Formula, Space group, Method, Permittivity at 633 nm (ε1), Permittivity at 633 nm (ε2)
Nb2PdS5, C2/m, r²SCAN, 9.8, 5.9
Pt2InGe, Pbcm, r²SCAN, -5.9, 11
monoclinic V₂Rh₆Pt, C2/m, r²SCAN, -22, 53
Ti2FeCo, Fm-3m, r²SCAN, 9.9, 28
tetragonal SrLaRu₂Si₂, P4mm, r²SCAN, 5.6, 15
monoclinic Ag₂Au₃In₂, C2/m, r²SCAN, -24, 17
BaNiIrGe2, I-4m2, r²SCAN, -4.0, 16
monoclinic PdPtZn₄, C2/m, r²SCAN, -10, 8.8
hexagonal Y₅Sn₃S, P6₃/mcm, r²SCAN, 8.3, 17
Ca3Pd3Ag, Cmcm, r²SCAN, -4.3, 11
La4PtTe3, Cmmm, r2SCAN+rVV10, 2.9, 3.9
orthorhombic Pd₃PtSb₂, Cmc2₁, r²SCAN, -4.5, 21
tetragonal CuAu₂GeSe₄, I-4, r²SCAN, 3.1, 5.7
tetragonal Ca₂LaGaO, P4/mmm, r²SCAN, 3.5, 15
rhombohedral PtCu₂Sn₄, R-3m, r²SCAN, -11, 25
cubic CaLaPt₄, F-43m, r²SCAN, -1.6, 22